## chromium sesquioxide [Fddd]
r²SCAN+U results
unit cell volume: 828.8 Å³
number of atoms in the cell: 80